First-principles data

ReBe22 [Fd-3m] by r2SCAN → unit-cell volume (184 atoms) 1514 Å³
NaCl-type yttrium monosulfide by PET-OMAD-S (machine-learned potential) → unit-cell volume 162.6 Å³, number of formula units Z 4
Th3TlC [Pm-3m] by r²SCAN+rVV10 → unit-cell volume 130.6 Å³, number of formula units Z 1
intermetallic ScPdNi4 [#216] by PBEsol → unit-cell volume (24 atoms) 297.7 Å³
intermetallic Nb2VMo [#225] by optB88-vdW → unit-cell volume (Z = 4) 262.5 Å³, volume per atom 16.41 Å³
vanadium chromium sulfide (V2CrS6) [#162] by rVV10 → unit-cell volume 159.5 Å³, number of atoms in the cell 9
titanium dioxide (TiO2) [#180] by PBE+U → unit-cell volume (Z = 3) 182.8 Å³
Na3CaSi8 [P-4m2] by r2SCAN → unit-cell volume (12 atoms) 237.8 Å³
ordered InP0.5As0.5 [#160] by PET-OMat-S (machine-learned potential) → unit-cell volume (hexagonal axes, 48 atoms) 1345 Å³
intermetallic Y3RhGa3Sn2 [#189] by PET-MAD-S 1.6 (machine-learned potential) → unit-cell volume (Z = 1) 195.3 Å³
α-quartz silica [#154] by PBE → unit-cell volume 120.7 Å³, number of atoms in the cell 9
intermetallic Ta2Co3Ni3Al4 [#139] by HSE06 → unit-cell volume 292.7 Å³, number of formula units Z 2
GaAlNP [P3m1] by r²SCAN+rVV10 → unit-cell volume (Z = 1) 61.61 Å³, volume per atom 15.40 Å³
intermetallic MgPb [#51] by revPBE → unit-cell volume (Z = 2) 109.4 Å³
VSe [P63/mmc] by HSE06 (remark: not the ground state) → unit-cell volume (4 atoms) 77.69 Å³
intermetallic SrMgSn [#189] by r2SCAN → unit-cell volume 267.1 Å³, number of atoms in the cell 9
cesium rubidium lanthanum iodide (CsRb2LaI6) [#146] by rev-vdW-DF2 → unit-cell volume (hexagonal axes, Z = 3) 1636 Å³, volume per atom 54.52 Å³
titanium nickel silicide (Ti3NiSi8) [#221] by PET-OMat-S (machine-learned potential) → unit-cell volume 197.3 Å³, number of atoms in the cell 12
NaLiTlBi [P4/nmm] by r2SCAN → unit-cell volume 203.9 Å³, number of formula units Z 2
alpha-hafnium by LAK → unit-cell volume (2 atoms) 46.69 Å³
intermetallic RuRh2Ga3 [#123] by MS-PBEl → unit-cell volume (Z = 1) 81.05 Å³, volume per atom 13.51 Å³
lithium calcium silicate (Li2CaSiO4) [#121] by PBEsol → unit-cell volume 163.2 Å³, number of formula units Z 2
Sc2H2O [#164] by r2SCAN → unit-cell volume 47.80 Å³, number of atoms in the cell 5
In2GaAs3 [C2221] by MACE-MPA-0 (machine-learned potential) → unit-cell volume (24 atoms) 664.6 Å³
intermetallic Mo2Ru3Al [#65] by SevenNet-l3i5 (machine-learned potential) → unit-cell volume 176.8 Å³, number of formula units Z 2
intermetallic PrY3Zn2 [#11] by r2SCAN → unit-cell volume (Z = 2) 322.1 Å³
lithium beryllium phosphide (LiBeP) [#194] by optPBE-vdW → unit-cell volume 85.10 Å³, number of atoms in the cell 6
europium iridium indium germanide (EuIr4In2Ge4) [#121] by r2SCAN → unit-cell volume 419.8 Å³, number of formula units Z 2
GaAlPSb [#10] by r2SCAN → unit-cell volume 200.4 Å³, number of formula units Z 2
yttrium iron sulfide (YFeS3) [#221] by PET-OMat-S (machine-learned potential) → unit-cell volume 91.91 Å³, number of atoms in the cell 5
indium aluminum gallium sulfide (In2AlGaS6) [#1] by PBEsol → unit-cell volume 237.6 Å³, number of formula units Z 1, volume per atom 23.76 Å³
La8GeSe3S4 [#166] by r²SCAN+rVV10 → unit-cell volume (hexagonal axes, 48 atoms) 1297 Å³, volume per atom 27.02 Å³